With a learned potential (on structures that it relaxed and DFT didn't), we obtain for MgHf2CoNi2Sb3 (P3m1) (ion: Mg, by: vacancy, directions: 1) a MLIP migration energy for vacancy-mediated Mg diffusion along the most favorable pathway of 1.92 eV.